DFT results

crystal  space group  functional  remark  result
non-crystalline silicon barium oxide (Ba/(Si+Ba) = 0.17)  -  r2SCAN+rVV10  a learned potential made the glass; this method failed its lab check; its conductivities tend to be low  Allen–Feldman (AF) thermal conductivity at T = 300 K 0.696 W m⁻¹ K⁻¹; thermal diffusivity α at 300 K 0.410 mm²/s
thulium scandium indium selenide TmSc₂In₃Se₆  C2/m, #12  r2SCAN+rVV10  4f levels left out  energy above the convex hull 39 meV/atom; density ρ 5.80 g/cc
NaLaMgH6  P3  r²SCAN  -  first-stage gravimetric H₂ release capacity 1.31 %
La₃AgGeTe₇  P6₃, #173  r2SCAN+rVV10  -  bulk elastic modulus 46 GPa